First-principles data

* BaMoSe₄ (barium molybdenum selenide) (#88): PET-OMAD-S (machine-learned potential) unit cell volume 730.8 Å³, number of formula units Z 4
* NaAgCl₂ (sodium silver chloride) (#166): PET-OMat-S (machine-learned potential) conventional cell volume (hexagonal axes) 271.3 Å³, number of formula units Z 3
* N₂O₇V (#14): r2SCAN+U+rVV10 cell volume (40 atoms) 526.8 Å³
* Sr2Y2O5 (C2/m): AM05 volume of the conventional unit cell (18 atoms) 285.4 Å³, volume per atom 15.86 Å³
* AsGa₂In₂Sb₃ (#156): optB86b-vdW unit cell volume 246.9 Å³, number of atoms in the cell 8
* intermetallic SrIrZn₂ (#160): SG4 unit cell volume (hexagonal axes) 260.9 Å³, number of atoms in the cell 12
* intermetallic Y₅Ni₆ (#65): r2SCAN meta-GGA volume of the conventional unit cell (22 atoms) 424.8 Å³
* ClNZn₂ (#33): DFT (PBE) unit-cell volume 285.6 Å³, number of formula units Z 4